Q: What does r2SCAN give for BiNbO4 (I41/amd)?
A: The volume of the unit cell (Z = 4) is 376.1 Å³.

Task: estimate the rev-vdW-DF2 result for AgF₂ (Immm).
Answer: unit cell volume (Z = 2) 86.12 Å³ and volume per atom 14.35 Å³

Task: estimate the r²SCAN+U result for FeSbO₂F₂ (C2/c).
Answer: unit cell volume 318.2 Å³ and number of atoms in the cell 24

Q: What does PET-OMAD-S (machine-learned potential) give for wurtzite MgTe?
A: The volume of the unit cell (4 atoms) is 133.3 Å³.

Task: estimate the PET-OMat-S (machine-learned potential) result for Mn3Sn (P63/mmc).
Answer: conventional cell volume 104.8 Å³ and number of formula units Z 2

Task: estimate the r2SCAN result for TiGaSb (P4/nmm).
Answer: cell volume V 115.6 Å³ and number of formula units Z 2

Q: What does MS1 give for SnS (I4₁md)?
A: The conventional cell volume (Z = 4) is 204.6 Å³.

Q: What does PBEsol give for CoPt₂Si₆ (Immm)?
A: The cell volume V is 264.0 Å³ and the number of formula units Z is 2.

Task: estimate the PET-OMAD-S (machine-learned potential) result for Pd2PtAl (P4/mmm).
Answer: conventional cell volume 57.10 Å³ and number of formula units Z 1

Task: estimate the r2SCAN result for PtGe₂ (Pnnm).
Answer: unit cell volume 106.3 Å³ and number of formula units Z 2

Q: What does r2SCAN give for LiGeBiTe₃ (P3m1)?
A: The cell volume V is 175.1 Å³ and the number of atoms in the cell is 6.

Q: What does AM05 give for In₅GaAs₆ (Cm)?
A: The unit cell volume is 669.1 Å³ and the number of atoms in the cell is 24.